At the HSE06 hybrid DFT level, a defect pair of a hafnium substitutional on silicon and an aluminum substitutional on silicon (Hf_{Si}–Al_{Si}) in alpha-quartz SiO2 in #154 (remark: the host may rearrange around Al_Si–Hf_Si(+1)) shows a (+/0) charge transition level above the VBM of 0.08 eV and a (+/0) charge transition level below the CBM of 7.70 eV.
According to r2SCAN with HSE06 band edges, C on N's site in Sr2NF in Fd-3m (remark: further charges may be stable) has a (+/0) charge transition level above the VBM of 1.07 eV, a (+/0) charge transition level below the CBM of 1.37 eV, a (0/-) charge transition level above the VBM of 1.99 eV and a (0/-) charge transition level below the CBM of 0.46 eV.
According to HSE06 hybrid DFT, a bismuth vacancy (V_{Bi}) in Bi2GeTe4 in #166 (remark: further charges may be stable) has a (3+/3-) charge transition level above the VBM of 0.21 eV and a (3+/3-) charge transition level below the CBM of 0.80 eV.
At the r2SCAN with HSE06 band edges level, a mercury antisite on the copper site (Hg_{Cu}) in CuHg2BS4 in #82 (remark: further charges may be stable) shows a (+/0) charge transition level above the VBM of 1.25 eV and a (+/0) charge transition level below the CBM of 0.01 eV.
At the DD-RSH-CAM level, a cesium vacancy (V_{Cs}) in CsHoCdTe3 in #63 (remark: 4f levels left out) shows a (0/-) charge transition level above the VBM of 0.05 eV and a (0/-) charge transition level below the CBM of 2.50 eV.
According to r2SCAN with HSE06 band edges, titanium at an interstitial site (Ti_{i}) in ZrO2 in #29 (remark: further charges may be stable) has a (4+/3+) charge transition level above the VBM of 2.79 eV, a (4+/3+) charge transition level below the CBM of 2.70 eV, a (3+/2+) charge transition level above the VBM of 3.26 eV, a (3+/2+) charge transition level below the CBM of 2.23 eV, a (2+/+) charge transition level above the VBM of 3.95 eV and a (2+/+) charge transition level below the CBM of 1.54 eV.
At the r2SCAN with HSE06 band edges level, a tin substitutional on arsenic (Sn_{As}) in Ti2Rh2SbAs in #6 (site 1b at 0.62 0.5 0.37) shows a (0/-) charge transition level above the VBM of 0.02 eV and a (0/-) charge transition level below the CBM of 1.48 eV.
At the HSE06 hybrid DFT level, a sulfur antisite on the boron site (S_{B}) in NaBS2 in #167 shows a (+/-) charge transition level above the VBM of 1.25 eV and a (+/-) charge transition level below the CBM of 2.25 eV.